Calculated properties

Crystal & Symmetry & Theory & Average net Bader charge per Ba atom [e] & Average net Bader charge per P atom [e] \\
\hline
barium phosphide (BaP$_2$) & C2/m & r2SCAN+rVV10 & 1.39 & -0.70 \\